formula, space group, case, theory, work function Φ [eV]
C1 Re2, P63/mmc, (0001) face, r2SCAN+rVV10, 5.8